r2SCAN+U run on Mg₄VO₅ (C2/m) finished: net magnetic moment per f.u. = 0.00 μ_B
r2SCANh run on SrCu2SiSe4 (I222) finished: net magnetic moment per f.u. = 0.00 μ_B
DFT-r2SCAN run on NbCo₃ (I4/mmm) (remark: another spin order may be lower) finished: net magnetic moment per f.u. = 2.76 μ_B
DFT-r2SCAN run on Li₂PtO₃ (Fddd) finished: net magnetic moment per f.u. = 0.00 μ_B
DFT-r2SCAN run on Al5RhTe3O18 (Cmm2) finished: net magnetic moment per f.u. = 0.00 μ_B
HSE06+D3 run on Cd₄ZnTe₅ (R3m) finished: net magnetic moment per f.u. = 0.00 μ_B
DFT-r2SCAN run on CaTiN₂ (I-42d) finished: net magnetic moment per f.u. = 0.00 μ_B
DFT-r2SCAN run on ZnFe3O6 (R3) finished: net magnetic moment per f.u. = 1.0 μ_B
r2SCAN+U run on Na₂CuMgF₆ (P2₁/c) finished: net magnetic moment per f.u. = 0.00 μ_B
DFT-PBEsol run on MnAg₄Pt₄ (Cm) (remark: another spin order may be lower) finished: net magnetic moment per f.u. = 4.42 μ_B
DFT-r2SCAN run on Nb4Co7Ga4 (I-42m) (remark: the magnetic order is undecided) finished: net magnetic moment per f.u. = 5.82 μ_B
DFT-r2SCAN run on TlCuMn₃S₄ (Cmme) finished: net magnetic moment per f.u. = 0.00 μ_B
DFT-PBEsol run on Ca₄NiCo₃ (Pmm2) (remark: another spin order may be lower) finished: net magnetic moment per f.u. = 2.54 μ_B
DFT-r2SCAN run on YCo₃Ni₂ (Cmmm) finished: net magnetic moment per f.u. = 5.51 μ_B
r2SCAN+rVV10 run on Li₂Mg₅Ti₃O₅N₃F₂ (P4mm) finished: net magnetic moment per f.u. = 0.00 μ_B
r2SCAN+rVV10 run on RuCu4Au4 (I4/mmm) (remark: another spin order may be lower) finished: net magnetic moment per f.u. = 1.56 μ_B
DFT-r2SCAN run on Tl₂GeS₃ (P-1) finished: net magnetic moment per f.u. = 0.00 μ_B
r2SCAN+rVV10 run on Fe(OH)₃ (Pm) finished: net magnetic moment per f.u. = 0.00 μ_B
PBE+U run on LiV3O2F6 (P21/c) (remark: another spin order may be lower) finished: net magnetic moment per f.u. = 6.0 μ_B
r2SCAN+rVV10 run on Ga₂Al₄Sb₃As₃ (C2) finished: net magnetic moment per f.u. = 0.00 μ_B
DFT-r2SCAN run on SrAl3 (P63/mmc) finished: net magnetic moment per f.u. = 0.00 μ_B
DFT-r2SCAN run on LiZnI₅ (C2) finished: net magnetic moment per f.u. = 0.00 μ_B
DFT-r2SCAN run on AgGe2As3 (Cc) finished: net magnetic moment per f.u. = 0.00 μ_B
WC run on Fe₅Ge₃ (Im-3m) (remark: another spin order may be lower) finished: net magnetic moment per f.u. = 3.92 μ_B